DFT results

cubic Cr2MoFe (Fm-3m, no. 225), in the V2MoFe lattice
functional: PBEsol
lowest optical phonon frequency at Γ (imaginary shown as negative): 166.6 1/cm

Ti4MoWAl6 (C2/m)
functional: PBEsol
lowest optical phonon frequency at Γ (imaginary shown as negative): 122.5 1/cm

Cd3Zn2S3Se2 (R3m)
functional: PBEsol
lowest optical phonon frequency at Γ (imaginary shown as negative): 28.65 1/cm

cubic HfScZnGa (F-43m, no. 216)
functional: PET-OMAD-S (machine-learned potential)
lowest optical phonon frequency at Γ (imaginary shown as negative): 147.5 1/cm

monoclinic Be2Cd3SeS4 (Cm, no. 8)
functional: r²SCAN
lowest optical phonon frequency at Γ (imaginary shown as negative): 41.80 1/cm
average electronic part of the relative permittivity: 5.530
n_avg (long-wavelength limit, mean over directions): 2.352

tetragonal BaAg2P2 (I4/mmm, no. 139), in the BaCu2P2 lattice
functional: r²SCAN
lowest optical phonon frequency at Γ (imaginary shown as negative): 91.55 1/cm

FeCu2Ga (P4/mmm)
functional: PBEsol
lowest optical phonon frequency at Γ (imaginary shown as negative): 160.8 1/cm

monoclinic PtTeBr2 (P2_1/m, no. 11)
functional: r²SCAN+rVV10
lowest optical phonon frequency at Γ (imaginary shown as negative): 34.68 1/cm